Formula & Symmetry & Case & Theory & Remark & Highest optical phonon frequency at Γ [cm-1] \\
\hline
Ho(TeO₃)Cl & Pnma & - & DFT (r2SCAN) & without LO-TO splitting & 833 \\
Hf₄AlC₃ & P6₃/mmc & - & PET-OMAD-S (machine-learned potential) & without LO-TO splitting & 627 \\
MgTaN2 & I41/amd & - & DFT (r2SCAN) & without LO-TO splitting & 591 \\
GaAl₂Sb₃ & Cc & - & r2SCANh & without LO-TO splitting & 325 \\
NaCuHgHfSSe₃ & P1 & - & DFT (r2SCAN) & without LO-TO splitting & 354 \\
Ag₃As₁₁ & Cm & - & MACE-MPA-0 (machine-learned potential) & without LO-TO splitting & 238 \\
BaMgIn₃ & I-4m2 & +1% biaxial strain in (001), no Poisson relaxation & hybrid DFT (HSE06) & without LO-TO splitting & 186 \\
CaGa2SiN4 & I-42m & - & DFT (PBEsol) & without LO-TO splitting & 819 \\
Ag₃AuTeSe & R3 & +1.6% biaxial strain in (0001), no Poisson relaxation & hybrid DFT (HSE06) & without LO-TO splitting & 203 \\
Pt3Cu2Ge & Cmmm & on the lattice of Ni3Cu2Ge & DFT (r2SCAN) & without LO-TO splitting & 344 \\
Ba₂ScTaO₆ & P4/mmm & - & DFT (PBEsol) & without LO-TO splitting & 789 \\
L12 CrNi₃ & - & uniaxial [001] strain of -2% & DFT (r2SCAN) & without LO-TO splitting & 295 \\
In₂CoNiSb₂ & R3m & +1% biaxial strain in (10-10), no Poisson relaxation & PET-OMat-S (machine-learned potential) & without LO-TO splitting & 177 \\
HfIrAuIn & F-43m & - & PET-OMAD-S (machine-learned potential) & without LO-TO splitting & 152 \\
PtIr₂Cu₃ & P-6m2 & +1.5% (0001) biaxial strain & DFT (r2SCAN) & without LO-TO splitting & 238 \\
IrSF & P3m1 & - & HSE06+D3 & without LO-TO splitting & 471 \\
Nb₂Ti₂C₃ & R3m & - & PET-OMAD-S (machine-learned potential) & without LO-TO splitting & 706 \\
1T-VSe2 & P-3m1 & - & LAK & without LO-TO splitting & 292 \\
CdGeO3 perovskite & Pnma & - & DFT (r2SCAN) & without LO-TO splitting & 747 \\
Ru2Co2PtNi & P4/mmm & - & DFT (r2SCAN) & without LO-TO splitting & 248 \\
Al₄PAs₂Sb & I-42m & - & PET-OMat-S (machine-learned potential) & without LO-TO splitting & 395 \\
Sr₂Pd₃Ag₄ & Fmmm & - & MACE-MPA-0 (machine-learned potential) & without LO-TO splitting & 199 \\
RhCo4Ga5 & P4/mmm & - & DFT (PBEsol) & without LO-TO splitting & 265 \\
MgCdHgTe₃ & Cm & - & PET-OMAD-S (machine-learned potential) & without LO-TO splitting & 242 \\